## Sr4SbI5 (C2/m), 121Sb Mössbauer spectrum
r2SCAN+rVV10 results
δ(Sb) relative to InSb: 1.61 mm/s
quadrupole coupling eQV_zz at the Sb site: -0.76 mm/s
EFG Vzz (Sb): 1.73 ×10²¹ V/m²
EFG asymmetry parameter η at the Sb site: 0.80

## LaPtSb (P3m1), 121Sb Mössbauer spectrum
r2SCAN+rVV10 results
δ(Sb) relative to InSb: 2.03 mm/s
quadrupole coupling eQV_zz at the Sb site: 5.96 mm/s
EFG Vzz (Sb): -13.6 ×10²¹ V/m²
EFG asymmetry parameter η at the Sb site: 0.00

## Li7SbO6 (R3), 121Sb Mössbauer spectrum
DFT-r2SCAN results
δ(Sb) relative to InSb: 8.03 mm/s
quadrupole coupling eQV_zz at the Sb site: 0.53 mm/s
EFG Vzz (Sb): -1.21 ×10²¹ V/m²
EFG asymmetry parameter η at the Sb site: 0.00

## FrKNaSb (P-3m1), 121Sb Mössbauer spectrum
r2SCAN+rVV10 results
δ(Sb) relative to InSb: 0.92 mm/s
quadrupole coupling eQV_zz at the Sb site: -0.28 mm/s
EFG Vzz (Sb): 0.64 ×10²¹ V/m²
EFG asymmetry parameter η at the Sb site: 0.00

## CoFeSbO6 (P-31c), 121Sb Mössbauer spectrum
DFT-r2SCAN results
δ(Sb) relative to InSb: 7.49 mm/s
quadrupole coupling eQV_zz at the Sb site: -2.62 mm/s
EFG Vzz (Sb): 5.97 ×10²¹ V/m²
EFG asymmetry parameter η at the Sb site: 0.00

## La6IrSb2 (P-62m), 121Sb Mössbauer spectrum
r2SCAN+rVV10 results
δ(Sb) relative to InSb: 1.28 mm/s

## Y4GaCSb (Cmcm), 121Sb Mössbauer spectrum
DFT-r2SCAN results
δ(Sb) relative to InSb: 1.74 mm/s
quadrupole coupling eQV_zz at the Sb site: 4.36 mm/s
EFG Vzz (Sb): -9.95 ×10²¹ V/m²
EFG asymmetry parameter η at the Sb site: 0.09

## Pd6GaSb (P4/mmm), 121Sb Mössbauer spectrum
DFT-r2SCAN results
δ(Sb) relative to InSb: 0.31 mm/s
quadrupole coupling eQV_zz at the Sb site: -0.65 mm/s
EFG Vzz (Sb): 1.49 ×10²¹ V/m²
EFG asymmetry parameter η at the Sb site: 0.00

## Ti4CSb2P (P-3m1), 121Sb Mössbauer spectrum
DFT-r2SCAN results
δ(Sb) relative to InSb: 0.51 mm/s
quadrupole coupling eQV_zz at the Sb site: 8.44 mm/s
EFG Vzz (Sb): -19.3 ×10²¹ V/m²
EFG asymmetry parameter η at the Sb site: 0.00

## Pd2Sn8Sb (P1), 121Sb Mössbauer spectrum
DFT-r2SCAN results
δ(Sb) relative to InSb: -2.40 mm/s
quadrupole coupling eQV_zz at the Sb site: -3.77 mm/s
EFG Vzz (Sb): 8.59 ×10²¹ V/m²
EFG asymmetry parameter η at the Sb site: 0.74

## Fe2Pd9Sb (P4/mmm), 121Sb Mössbauer spectrum
DFT-r2SCAN results
δ(Sb) relative to InSb: 0.63 mm/s
quadrupole coupling eQV_zz at the Sb site: -0.74 mm/s
EFG Vzz (Sb): 1.69 ×10²¹ V/m²
EFG asymmetry parameter η at the Sb site: 0.00

## La4Bi2Sb (I-42d), 121Sb Mössbauer spectrum
r2SCAN+rVV10 results
δ(Sb) relative to InSb: 1.26 mm/s
quadrupole coupling eQV_zz at the Sb site: -3.37 mm/s
EFG Vzz (Sb): 7.70 ×10²¹ V/m²
EFG asymmetry parameter η at the Sb site: 0.00